Calculated properties

HSE run on C10H12Cl2N2Si (C2/c) finished: computed direct band gap = 4.58 eV, computed energy gap including spin-orbit interaction = 4.57 eV
r²SCAN run on Al2BiP (I-42d) finished: computed direct band gap = 1.20 eV
HSE run on KLu5Se8 (C2/m) finished: computed direct band gap = 2.53 eV, computed energy gap including spin-orbit interaction = 2.21 eV, computed spin-orbit-corrected direct band-gap energy = 2.42 eV
HSE run on Na2Mg(SO4)2·16H2O (P-1) finished: computed direct band gap = 7.25 eV, computed energy gap including spin-orbit interaction = 7.22 eV